r2SCAN predicts that Na2PdP2O7 in C2/c has a C_V at 50 K of 35 J/(mol K), a C_V at 100 K of 90 J/(mol K), a C_V at 200 K of 162 J/(mol K), a C_V at 298 K of 204 J/(mol K), a C_V at 600 K of 262 J/(mol K) and a C_V at 1000 K of 284 J/(mol K).